{"compound": "NbMo3", "space_group": "Cmcm, #63", "method": "r2SCAN+D3(BJ)-ATM+SOC", "theoretical VBM–CBM gap [eV]": 0.00}